DFT results

At the PBE0 level, BiYO₂Cl₂ (space group No. 25) shows a unit cell volume (18 atoms) of 351.0 Å³ and a volume per atom of 19.50 Å³.
At the AM05 level, platinum diselenide (space group No. 227) shows a unit cell volume of 1128 Å³, a number of formula units Z of 16 and a volume per atom of 23.50 Å³.